First-principles data

With r2SCAN meta-GGA, we obtain for Ba4ZnAl (P4/mmm, tetragonal) a bulk resistivity at room temperature of 45.8 micro-ohm cm.
With GGA-PBEsol, we obtain for Ir2ZnGe (Fm-3m, cubic) (remark: doubtful) a bulk resistivity at room temperature of 14.5 micro-ohm cm.
Calculations on Ca4PtGa3 (Pmm2, orthorhombic) with r2SCAN meta-GGA yield a bulk resistivity at room temperature of 45.0 micro-ohm cm.
With r2SCAN meta-GGA, we obtain for ZrMoN (P4/nmm, tetragonal) (+0.5% axial strain in the [110] direction) a bulk resistivity at room temperature of 19.7 micro-ohm cm.